First-principles data

[r²SCAN] Ni2AgTeO6 (No. 1): mean spins with what they induce (Ag) = 0.82 μB
[r2SCAN+U+rVV10] 1T-vanadous chloride: mean spins with what they induce (V) = 3 μB